First-principles data

At the r2SCAN+rVV10 level, Sn$_3$Bi$_8$ [P$\bar{1}$] shows a unit-cell volume (11 atoms) of 347.8 Å³.
According to SCAN+rVV10, K2BaSrI6 [R3] has a unit cell volume (hexagonal axes) of 1473 Å³, a number of formula units Z of 3 and a volume per atom of 49.11 Å³.
At the r2SCAN level, Cu$_2$GaFeS$_4$ [C2] shows a cell volume V of 295.4 Å³, a number of atoms in the cell of 16 and a volume per atom of 18.46 Å³.
At the r2SCAN+D3(BJ) level, CdNSe$_2$S [P$\bar{1}$] shows a cell volume V of 200.4 Å³, a number of formula units Z of 2 and a volume per atom of 20.04 Å³.
At the r2SCAN level, Zr$_{15}$MoO$_{32}$ [P1] shows a cell volume V of 563.5 Å³, a number of formula units Z of 1 and a volume per atom of 11.74 Å³.
At the r2SCAN+rVV10 level, B3P2S [R-3m] shows a unit-cell volume (hexagonal axes) of 447.8 Å³ and a number of formula units Z of 6.
At the r2SCAN+D3(BJ)+SOC level, Ti$_2$GeSi$_3$ [Pmm2] shows a unit cell volume of 84.99 Å³, a number of atoms in the cell of 6 and a volume per atom of 14.17 Å³.
According to PET-OMAD-S+D3(BJ) (machine-learned potential), Bi$_2$Sb$_2$Te$_5$Se [Pm] has a cell volume of 297.5 Å³ and a number of atoms in the cell of 10.
At the PBEsol level, Rb3ZnCl5 [I4/mcm] shows a volume of the conventional unit cell (36 atoms) of 1068 Å³ and a volume per atom of 29.67 Å³.
According to MACE-MPA-0 (machine-learned potential), In3Ga2P5 [I-4m2] has a volume of the conventional unit cell (20 atoms) of 486.8 Å³.
At the PBEsol level, PdIn$_2$SnO$_6$ [R3] shows a unit cell volume (hexagonal axes, Z = 3) of 376.7 Å³.
At the r2SCAN level, Sr$_2$CaRh [Cmcm] shows a unit cell volume (16 atoms) of 563.4 Å³.
According to r2SCAN, Sr$_2$Mg$_2$Ag [C2/c] has a conventional cell volume of 638.0 Å³ and a number of atoms in the cell of 20.
At the SevenNet-l3i5 (machine-learned potential) level, GaAl$_3$S$_6$ [R$\bar{3}$] shows a cell volume V (hexagonal axes) of 554.1 Å³ and a number of formula units Z of 3.
At the r2SCAN level, Heusler Ni$_2$MnSb shows a cell volume V of 219.2 Å³ and a number of atoms in the cell of 16.
According to MACE-MPA-0 (machine-learned potential), Zr$_6$Al$_2$P [P$\bar{6}$2m] has a unit cell volume (Z = 1) of 179.6 Å³ and a volume per atom of 19.96 Å³.